With r2SCAN+rVV10, we obtain for Na$_{2}$Pb$_{3}$I$_{8}$ (C2/m) a Bader volume averaged over Na sites of 10.4 Å3, a Bader volume averaged over Pb sites of 26.8 Å3 and a Bader volume averaged over I sites of 53.0 Å3.

Calculations on YCrAl$_{5}$ (P4/mmm) with r2SCAN yield a Bader volume averaged over Y sites of 15.5 Å3, a Bader volume averaged over Cr sites of 20.1 Å3 and a Bader volume averaged over Al sites of 18.9 Å3.

With r2SCAN, we obtain for La4Si7 (C2/m) a Bader volume averaged over La sites of 23.4 Å3 and a Bader volume averaged over Si sites of 23.3 Å3.

Calculations on HgMnIO$_{6}$ (C2) with r2SCAN yield a Bader volume averaged over Hg sites of 18.3 Å3, a Bader volume averaged over Mn sites of 7.9 Å3, a Bader volume averaged over I sites of 8.7 Å3 and a Bader volume averaged over O sites of 13.3 Å3.

With r2SCAN+rVV10, we obtain for AgAuBr$_{4}$ (C2/c) a Bader volume averaged over Ag sites of 20.5 Å3, a Bader volume averaged over Au sites of 20.7 Å3 and a Bader volume averaged over Br sites of 31.0 Å3.

Calculations on Li2HfCl6 (P-31c) with r2SCAN+rVV10 yield a Bader volume averaged over Li sites of 3.6 Å3, a Bader volume averaged over Hf sites of 11.3 Å3 and a Bader volume averaged over Cl sites of 30.1 Å3.

With r2SCAN, we obtain for BaMgAgGa$_{2}$ (Imm2) a Bader volume averaged over Ba sites of 27.5 Å3, a Bader volume averaged over Mg sites of 8.3 Å3, a Bader volume averaged over Ag sites of 30.5 Å3 and a Bader volume averaged over Ga sites of 27.2 Å3.

With r2SCAN, we obtain for Sr$_{5}$Ge$_{2}$N$_{6}$ (C2/c) a Bader volume averaged over Sr sites of 18.6 Å3, a Bader volume averaged over Ge sites of 9.8 Å3 and a Bader volume averaged over N sites of 19.1 Å3.

With r2SCAN, we obtain for CrCoGe (Pnma) a Bader volume averaged over Cr sites of 11.2 Å3, a Bader volume averaged over Co sites of 12.5 Å3 and a Bader volume averaged over Ge sites of 15.4 Å3.

With r2SCAN+rVV10, we obtain for InTaOI4 (C2) a Bader volume averaged over In sites of 27.5 Å3, a Bader volume averaged over Ta sites of 12.5 Å3, a Bader volume averaged over O sites of 14.6 Å3 and a Bader volume averaged over I sites of 41.4 Å3.

With r2SCAN+U, we obtain for BiCuF$_{6}$ (R$\bar{3}$) a Bader volume averaged over Bi sites of 17.1 Å3, a Bader volume averaged over Cu sites of 7.1 Å3 and a Bader volume averaged over F sites of 14.9 Å3.

Calculations on HfCrAs$_{2}$ (P$\bar{3}$m1) with r2SCAN yield a Bader volume averaged over Hf sites of 14.2 Å3, a Bader volume averaged over Cr sites of 11.2 Å3 and a Bader volume averaged over As sites of 24.2 Å3.

Calculations on Na$_{2}$GaCrF$_{8}$ (Cmmm) with r2SCAN+U yield a Bader volume averaged over Na sites of 7.7 Å3, a Bader volume averaged over Ga sites of 6.8 Å3, a Bader volume averaged over Cr sites of 7.8 Å3 and a Bader volume averaged over F sites of 14.9 Å3.

Calculations on Ca$_{4}$H$_{5}$Si$_{3}$B$_{5}$O$_{20}$ (P1) with r2SCAN yield a Bader volume averaged over Ca sites of 11.7 Å3, a Bader volume averaged over H sites of 1.9 Å3, a Bader volume averaged over Si sites of 2.7 Å3, a Bader volume averaged over B sites of 1.2 Å3 and a Bader volume averaged over O sites of 13.8 Å3.

Calculations on SrAuZn$_{2}$In (I4mm) with r2SCAN yield a Bader volume averaged over Sr sites of 20.1 Å3, a Bader volume averaged over Au sites of 29.3 Å3, a Bader volume averaged over Zn sites of 18.5 Å3 and a Bader volume averaged over In sites of 27.4 Å3.

With r2SCAN, we obtain for MgGe$_{2}$Se$_{3}$ (Immm) a Bader volume averaged over Mg sites of 6.4 Å3, a Bader volume averaged over Ge sites of 17.8 Å3 and a Bader volume averaged over Se sites of 29.7 Å3.

With r2SCAN+rVV10, we obtain for Tl$_{4}$Ru$_{2}$OCl$_{10}$ (I4/mmm) a Bader volume averaged over Tl sites of 28.6 Å3, a Bader volume averaged over Ru sites of 12.1 Å3, a Bader volume averaged over O sites of 12.1 Å3 and a Bader volume averaged over Cl sites of 26.8 Å3.

Calculations on K$_{2}$CaP$_{2}$O$_{7}$ (P2$_{1}$/c) with r2SCAN yield a Bader volume averaged over K sites of 19.5 Å3, a Bader volume averaged over Ca sites of 11.8 Å3, a Bader volume averaged over P sites of 2.9 Å3 and a Bader volume averaged over O sites of 16.9 Å3.

Calculations on ZnTi6N4 (Cmcm) with r2SCAN yield a Bader volume averaged over Zn sites of 20.7 Å3, a Bader volume averaged over Ti sites of 9.4 Å3 and a Bader volume averaged over N sites of 11.6 Å3.

With r2SCAN, we obtain for Ba$_{2}$Zr$_{2}$O$_{5}$ (Imma) a Bader volume averaged over Ba sites of 23.9 Å3, a Bader volume averaged over Zr sites of 15.7 Å3 and a Bader volume averaged over O sites of 14.1 Å3.

With r2SCAN, we obtain for RbAg$_{2}$PSeS$_{3}$ (Cm) a Bader volume averaged over Rb sites of 25.2 Å3, a Bader volume averaged over Ag sites of 23.1 Å3, a Bader volume averaged over P sites of 11.6 Å3, a Bader volume averaged over Se sites of 29.7 Å3 and a Bader volume averaged over S sites of 26.9 Å3.

With r2SCAN, we obtain for Zr$_{2}$TiZnC (P4/mmm) a Bader volume averaged over Zr sites of 15.9 Å3, a Bader volume averaged over Ti sites of 12.7 Å3, a Bader volume averaged over Zn sites of 25.6 Å3 and a Bader volume averaged over C sites of 14.8 Å3.

Calculations on Rb$_{4}$Ag$_{2}$BiAs (Amm2) with r2SCAN+rVV10 yield a Bader volume averaged over Rb sites of 30.8 Å3, a Bader volume averaged over Ag sites of 33.0 Å3, a Bader volume averaged over Bi sites of 51.8 Å3 and a Bader volume averaged over As sites of 41.5 Å3.

Calculations on La$_{5}$CoRh (P2$_{1}$/m) with r2SCAN yield a Bader volume averaged over La sites of 33.0 Å3, a Bader volume averaged over Co sites of 25.5 Å3 and a Bader volume averaged over Rh sites of 32.0 Å3.

With r2SCAN+rVV10, we obtain for KCuZrTe$_{3}$ (P2$_{1}$/m) a Bader volume averaged over K sites of 21.9 Å3, a Bader volume averaged over Cu sites of 15.5 Å3, a Bader volume averaged over Zr sites of 14.9 Å3 and a Bader volume averaged over Te sites of 41.9 Å3.

Calculations on Rb3SrPu2O9 (Cm) with r2SCAN+U yield a Bader volume averaged over Rb sites of 23.5 Å3, a Bader volume averaged over Sr sites of 16.6 Å3, a Bader volume averaged over Pu sites of 13.7 Å3 and a Bader volume averaged over O sites of 15.3 Å3.

Calculations on ScTi2Mn9 (R-3m) with r2SCAN yield a Bader volume averaged over Sc sites of 12.1 Å3, a Bader volume averaged over Ti sites of 12.1 Å3 and a Bader volume averaged over Mn sites of 16.0 Å3.

With r2SCAN, we obtain for K$_{2}$PdF$_{6}$ (P$\bar{3}$m1) a Bader volume averaged over K sites of 18.2 Å3, a Bader volume averaged over Pd sites of 10.3 Å3 and a Bader volume averaged over F sites of 13.9 Å3.

With r2SCAN+rVV10, we obtain for C$_{13}$H$_{13}$Cl$_{2}$NO (P2$_{1}$) a Bader volume averaged over C sites of 9.6 Å3, a Bader volume averaged over H sites of 6.4 Å3, a Bader volume averaged over O sites of 12.7 Å3, a Bader volume averaged over N sites of 9.8 Å3 and a Bader volume averaged over Cl sites of 30.5 Å3.

Calculations on Ba3GaSn3 (C2/m) with r2SCAN yield a Bader volume averaged over Ba sites of 31.7 Å3, a Bader volume averaged over Ga sites of 26.8 Å3 and a Bader volume averaged over Sn sites of 42.7 Å3.

With r2SCAN, we obtain for ScAsS (Pnma) a Bader volume averaged over Sc sites of 10.6 Å3, a Bader volume averaged over As sites of 23.1 Å3 and a Bader volume averaged over S sites of 25.5 Å3.

With r2SCAN, we obtain for HfTiNb2C4 (P2/m) a Bader volume averaged over Hf sites of 10.6 Å3, a Bader volume averaged over Ti sites of 8.2 Å3, a Bader volume averaged over Nb sites of 10.8 Å3 and a Bader volume averaged over C sites of 12.4 Å3.